{"formula": "tetragonal Cl4Cs2F2Ge", "sg": "No. 139", "xc": "r2SCAN+D3(BJ)-ATM", "cell volume (Z = 2) [Å³]": 496.6, "volume per atom [Å³]": 27.59}
{"formula": "Cu2AlBS4", "sg": "P1", "xc": "hybrid DFT (HSE06)", "cell volume V (16 atoms) [Å³]": 261.2, "volume per atom [Å³]": 16.33}
{"formula": "hexagonal Ir4LiReZn2", "sg": "No. 187", "xc": "DFT (PBE)", "unit cell volume [Å³]": 114.0, "number of formula units Z": 1}
{"formula": "rhombohedral OSe3Zr2", "sg": "No. 166", "xc": "r2SCAN+rVV10", "volume of the conventional unit cell (hexagonal axes) [Å³]": 781.9, "number of formula units Z": 6}
{"formula": "orthorhombic Al2B7BeHo2", "sg": "No. 38", "xc": "DFT (r2SCAN)", "unit cell volume (24 atoms) [Å³]": 249.6}
{"formula": "tetragonal BaO6PbSn2", "sg": "No. 121", "xc": "DFT (PBE)", "conventional cell volume (20 atoms) [Å³]": 287.2, "volume per atom [Å³]": 14.36}
{"formula": "cubic AlAu2Hf", "sg": "No. 225", "xc": "DFT (PBEsol)", "conventional cell volume (16 atoms) [Å³]": 278.7, "volume per atom [Å³]": 17.42}
{"formula": "hexagonal Mg7Sn", "sg": "No. 187", "xc": "hybrid DFT (HSE06)", "unit cell volume [Å³]": 181.4, "number of formula units Z": 1}
{"formula": "LaTaSe4", "sg": "Cmc21", "xc": "DFT (r2SCAN)", "volume of the unit cell (Z = 4) [Å³]": 639.5}
{"formula": "tetragonal As2P2Zn4Zr", "sg": "No. 123", "xc": "MACE-MPA-0 (machine-learned potential)", "unit cell volume (Z = 1) [Å³]": 182.2, "volume per atom [Å³]": 20.25}
{"formula": "rhombohedral B10N2Ti7", "sg": "No. 166", "xc": "DFT (r2SCAN)", "cell volume V (hexagonal axes, 57 atoms) [Å³]": 498.2}
{"formula": "Ta2NbN5", "sg": "Cmcm", "xc": "DFT (r2SCAN)", "volume of the conventional unit cell (32 atoms) [Å³]": 409.3, "volume per atom [Å³]": 12.79}
{"formula": "TaSi5C6", "sg": "P3m1", "xc": "PET-OMat-S (machine-learned potential)", "conventional cell volume (Z = 1) [Å³]": 133.4}
{"formula": "tetragonal Ge9Ta", "sg": "No. 82", "xc": "DFT (r2SCAN)", "volume of the unit cell (20 atoms) [Å³]": 474.6}
{"formula": "monoclinic HfO2", "sg": "P21/c", "xc": "PET-OMAD-S (machine-learned potential)", "cell volume V [Å³]": 135.9, "number of atoms in the cell": 12, "volume per atom [Å³]": 11.32}
{"formula": "KSmSe2", "sg": "R-3m", "xc": "DFT (r2SCAN)", "unit-cell volume (hexagonal axes) [Å³]": 369.5, "number of atoms in the cell": 12, "volume per atom [Å³]": 30.79}
{"formula": "tetragonal O6TeW", "sg": "No. 99", "xc": "PET-OMAD-S (machine-learned potential)", "unit cell volume [Å³]": 114.2, "number of formula units Z": 1, "volume per atom [Å³]": 14.27}
{"formula": "BiSb3Se3Te3", "sg": "Pm", "xc": "PBE+D3(BJ)", "unit-cell volume [Å³]": 292.8, "number of atoms in the cell": 10}
{"formula": "tetragonal Pt5SiZn", "sg": "No. 123", "xc": "DFT (LDA)", "conventional cell volume (Z = 1) [Å³]": 103.2}
{"formula": "trigonal silver gallium sulfide", "sg": "No. 156", "xc": "DFT (r2SCAN)", "volume of the unit cell [Å³]": 75.51, "number of atoms in the cell": 4}
{"formula": "Sc6Al2O", "sg": "Fm-3m", "xc": "DFT (LDA)", "unit cell volume [Å³]": 645.6, "number of atoms in the cell": 36}
{"formula": "tetragonal AlBN2", "sg": "No. 115", "xc": "DFT (LDA)", "unit-cell volume (4 atoms) [Å³]": 31.35}
{"formula": "Pd2Si", "sg": "I4/mmm", "xc": "DFT (r2SCAN)", "unit cell volume (Z = 2) [Å³]": 91.89}
{"formula": "monoclinic cesium hexachlorotantalate", "sg": "No. 15", "xc": "DFT (r2SCAN)", "conventional cell volume (Z = 4) [Å³]": 963.8}